Computed values

Crystal, Symmetry, Method, Result
Sc4GeS3, I4/mmm, r²SCAN, volume of the conventional unit cell (Z = 2) 296.7 Å³; volume per atom 18.54 Å³
La2AgAlSe5, "Cmc2_1, No. 36", r2SCAN+rVV10, cell volume (36 atoms) 887.4 Å³; volume per atom 24.65 Å³
Sb2Se, "P-3m1, No. 164", r2SCAN+rVV10, cell volume V (Z = 3) 261.6 Å³
WMo3TiC5, "Amm2, No. 38", GGA-PBEsol, cell volume V 205.4 Å³; number of formula units Z 2
NaLaPb2O6, "I-42m, No. 121", GGA-PBE, unit-cell volume 300.1 Å³; number of atoms in the cell 20
Tl (thallium), "P6_3/mmc, No. 194", GGA-PBEsol, cell volume V (2 atoms) 57.41 Å³
HfGeO4 (hafnium germanate), "I4_1/amd, No. 141", r2SCAN+D3(BJ)-ATM, cell volume (24 atoms) 277.3 Å³
LiCaP, Pnma, r²SCAN, unit cell volume 228.0 Å³; number of atoms in the cell 12
In4Al2N5As, P3m1, rev-vdW-DF2, unit cell volume (Z = 1) 189.1 Å³
Fe5Ni3Ir3Ga, "C2, No. 5", PET-OMat-S (machine-learned potential), cell volume V 284.4 Å³; number of formula units Z 2
YNi4Ga, "Cmmm, No. 65", LDA, unit cell volume (12 atoms) 157.6 Å³
SrAg2, C2/m, SevenNet-l3i5 (machine-learned potential), unit-cell volume 319.1 Å³; number of atoms in the cell 12
Ni4GeSi, "Pmn2_1, No. 31", PET-OMat-S (machine-learned potential), cell volume V 137.3 Å³; number of formula units Z 2
Mo2TiSi3, Amm2, r²SCAN, volume of the conventional unit cell (12 atoms) 170.3 Å³
InAl(OH)2F4, "Imma, No. 74", HSE06, unit cell volume 581.2 Å³; number of formula units Z 4
CSi3, "P3m1, No. 156", Tersoff (force field), unit cell volume 57.82 Å³; number of formula units Z 1
PrRh3C2, "P6/mmm, No. 191", GGA-PBE, unit-cell volume (6 atoms) 78.15 Å³
Y3Ga2PbGe, "Cm, No. 8", r²SCAN, unit cell volume 334.0 Å³; number of atoms in the cell 14; volume per atom 23.86 Å³
Pd4Ag3Ga, "I4/mmm, No. 139", r²SCAN, unit cell volume 250.0 Å³; number of formula units Z 2
TiNb4Se8, "P6_3/mmc, No. 194", r2SCAN+rVV10, unit cell volume 534.8 Å³; number of formula units Z 2
B2 HfPt, "Pm-3m, No. 221", r2SCAN+rVV10, volume of the unit cell (Z = 1) 36.09 Å³; volume per atom 18.04 Å³
W3MoN4, Pm, GGA-PBEsol, conventional cell volume 92.28 Å³; number of formula units Z 1
TaWO5, "C2/c, No. 15", MACE-MPA-0 (machine-learned potential), conventional cell volume 356.9 Å³; number of atoms in the cell 28; volume per atom 12.75 Å³
TiS (titanium monosulfide), "P6_3/mmc, No. 194", MACE-MPA-0 (machine-learned potential), volume of the unit cell (4 atoms) 59.36 Å³; volume per atom 14.84 Å³
TaIr2RuSi2, "I4mm, No. 107", rev-vdW-DF2, unit cell volume (24 atoms) 332.7 Å³; volume per atom 13.86 Å³
Nb5Te4, "I4/m, No. 87", r2SCAN+rVV10, unit cell volume (Z = 2) 394.0 Å³; volume per atom 21.89 Å³
Ru3Pt, "Pm-3m, No. 221", r2SCAN+rVV10, conventional cell volume 55.15 Å³; number of formula units Z 1
Al4NPAs2, I-4, GFN1-xTB (tight binding), volume of the conventional unit cell 298.0 Å³; number of atoms in the cell 16
SrGeCO, "P3m1, No. 156", r2SCAN+rVV10, conventional cell volume (4 atoms) 75.43 Å³; volume per atom 18.86 Å³
YSiGeTaO8, "I-4m2, No. 119", GGA-PBE, volume of the conventional unit cell (24 atoms) 282.5 Å³; volume per atom 11.77 Å³
MnFe2Ir3, "P-3m1, No. 164", r²SCAN, unit-cell volume 163.2 Å³; number of atoms in the cell 12
NbCo2Al, "P4/mmm, No. 123", LDA, cell volume V (4 atoms) 48.58 Å³; volume per atom 12.15 Å³